At the DFT (r2SCAN) level, SrTa4O10 (strontium tantalum oxide) [P1] shows an atomic volume of 12.6 Å³/atom.
At the PET-OMAD-S (machine-learned potential) level, TiZr2Pt [Ama2] shows an atomic volume of 18.2 Å³/atom.
At the r²SCAN+rVV10 level, Rb2La2PaS6 (rubidium lanthanum protactinium sulfide) [C2/m] shows a Pa magnetic moment of 0.90 Bohr magnetons.
At the hybrid DFT (HSE06) level, TaFe2B (tantalum iron boride) [Cmcm] shows a theoretical band gap of 0.00 eV.
According to r²SCAN+rVV10, KAgSn2Cl6 (potassium silver tin chloride) [P1] has an effective mass of electrons of 1.10 m0.
At the DFT (r2SCAN) level, Sr2IrO4 (strontium iridium oxide) [I4_1/acd] shows an imaginary part of the interband dielectric function at 0.5 eV of 1.5, an imaginary part of the interband dielectric function at 0.75 eV of 0.51, an imaginary part of the interband dielectric function at 1 eV of 0.22, an imaginary part of the interband dielectric function at 1.25 eV of 0.16, an imaginary part of the interband dielectric function at 1.5 eV of 0.09 and an imaginary part of the interband dielectric function at 2 eV of 1.0.
At the DFT (r2SCAN) level, GdPt2Si2 (gadolinium platinum silicide) [P4/nmm] shows a theoretical band gap of 0.00 eV.
According to DFT (r2SCAN), Sc2FePt intermetallic [P4/mmm] has a maximum ρλ over the transport axes of 12.9 ×10⁻¹⁶ Ω m² and a transport spin polarization of 40 %.
At the r²SCAN+U, by a search for non-collinear orders level, Fe3CrO6 [Ia-3] shows a net magnetic moment (non-collinear calculation) of 0.00 μB per formula unit.
According to r²SCAN+rVV10, SrCaNiSi [R3m] has a density of states at the Fermi energy of 0.76 per eV per atom.
At the r²SCAN+U level, HoMnTeO6 [C2/c] shows a m*_DOS (electrons) of 14 m0, an effective density of states in the conduction band at 300 K of 1.4e+21 cm^-3, a ΔE to next CB (same spin) of 0.00 eV, a hole effective mass mh* of 16 m0, a hole DOS effective mass of 16 m0 and a valence band effective density of states Nv at 300 K of 1.5e+21 cm^-3.
At the r²SCAN+rVV10 level, Mn2NbS6 (manganese niobium sulfide) [C2/m] (remark: has imaginary modes; without LO-TO splitting) shows a maximum zone-center phonon frequency (no LO-TO splitting) of 394 cm^-1.